monoclinic Cs8CrO5N9F (C2); r²SCAN; computed band-gap energy: 0.8 eV
polar orthorhombic hafnia (Pca2_1), (Si_Hf–Ti_Hf) defect complex; HSE06 (remark: Si_Hf–Ti_Hf(-4) may not be converged; shallow levels aren't counted); min. stable charge state: -4 e